Simulation summary

When rhombohedral Rh2AuIn4 intermetallic (R-3m) is calculated with DFT-r2SCAN, the average QTAIM charge of Rh is -0.84 e, the average QTAIM charge of Au is -0.71 e and the average QTAIM charge of In is 0.60 e.
We ran DFT-r2SCAN on orthorhombic scandium tantalum cobalt antimonide ScTaCo2Sb2 (Pmn21) and found that its average QTAIM charge of Sc is 1.50 e, its average QTAIM charge of Ta is 1.25 e, its average QTAIM charge of Co is -0.89 e and its average QTAIM charge of Sb is -0.49 e.
We ran DFT-r2SCAN on cubic TlRa2SbO6 (Fm-3m) and found that its average QTAIM charge of Tl is 1.67 e, its average QTAIM charge of Ra is 1.63 e, its average QTAIM charge of Sb is 3.00 e and its average QTAIM charge of O is -1.32 e.
When triclinic potassium manganese molybdenum oxide K4MnMo3O12 (P-1) is calculated with r2SCAN+U, the average QTAIM charge of K is 0.88 e, the average QTAIM charge of Mn is 1.61 e, the average QTAIM charge of Mo is 2.73 e and the average QTAIM charge of O is -1.11 e.
We ran DFT-r2SCAN on hexagonal hafnium iridium antimonide Hf6IrSb2 (P-62m) and found that its average QTAIM charge of Hf is 1.09 e, its average QTAIM charge of Ir is -2.83 e and its average QTAIM charge of Sb is -1.86 e.
When RbWF6 (P-1) is calculated with r2SCAN+U, the average QTAIM charge of Rb is 0.94 e, the average QTAIM charge of W is 3.19 e and the average QTAIM charge of F is -0.69 e.
We ran DFT-r2SCAN on La3CoSn7 (Amm2) and found that its average QTAIM charge of La is 1.38 e, its average QTAIM charge of Co is -0.59 e and its average QTAIM charge of Sn is -0.50 e.
We ran DFT-r2SCAN on orthorhombic CoIr intermetallic (Pnma) and found that its average QTAIM charge of Co is 0.41 e and its average QTAIM charge of Ir is -0.41 e.
We ran r2SCAN+rVV10 on tetragonal Cs3Rb(O2)4 (I-42m) and found that its average QTAIM charge of Cs is 0.88 e, its average QTAIM charge of Rb is 0.90 e and its average QTAIM charge of O is -0.44 e.
We ran DFT-r2SCAN on tetragonal calcium lanthanum copper oxide CaLa2Cu2O7 (I4/mmm) and found that its average QTAIM charge of Ca is 1.65 e, its average QTAIM charge of La is 2.11 e, its average QTAIM charge of Cu is 1.40 e and its average QTAIM charge of O is -1.24 e.
We ran DFT-r2SCAN on tetragonal ScRhAu2 intermetallic (I-4m2) and found that its average QTAIM charge of Sc is 1.68 e, its average QTAIM charge of Rh is -0.45 e and its average QTAIM charge of Au is -0.61 e.
When monoclinic vanadium chromium arsenide VCrAs4 (Cm) is calculated with DFT-r2SCAN, the average QTAIM charge of V is 1.13 e, the average QTAIM charge of Cr is 0.88 e and the average QTAIM charge of As is -0.50 e.